Crystal; Symmetry; Theory; Highest longitudinal-optic (LO) polar mode frequency [cm⁻¹]
PrSr2SbO6; P21/c, No. 14; r²SCAN; 689